HSE06 + spin-orbit coupling predicts that the In$_x$Al$_{1-x}$N (x = 0.125)/Al$_x$Ga$_{1-x}$N (x = 0.125) heterojunction, (0001) orientation, at the in-plane lattice constant of GaN has a ΔE$_c$ (Al$_{0.125}$Ga$_{0.875}$N relative to In$_{0.125}$Al$_{0.875}$N) of -0.513 eV, a calculated E$_g$(In$_{0.125}$Al$_{0.875}$N) of 4.338 eV and a calculated E$_g$(Al$_{0.125}$Ga$_{0.875}$N) of 3.466 eV.

HSEsol predicts that the (100) surface of YCoSb2 in P4/nmm (8.5 Å film) has a calculated VBM–CBM gap of 0.00 eV.

r2SCAN meta-GGA predicts that Ag$_6$SiO$_4$(SO$_4$) in I4$_1$/amd (T = 300 K) has a lattice thermal conductivity (κ$_l$) along [100] of 1.2 W/(m·K), a lattice contribution to the b-axis thermal conductivity of 1.2 W/(m·K) and a lattice thermal conductivity along [001] of 1.4 W/(m·K).

r2SCAN meta-GGA gives ZrTaNb$_2$ in P4/mmm a g(E$_F$) of 1.55 per eV per atom.